DFT results

CoAlSi (No. 11) / r2SCAN / energy of formation: -0.4 eV/atom
YScSb (P4/nmm) / MACE-MPA-0 (machine-learned potential) / energy of formation: -0.9 eV/atom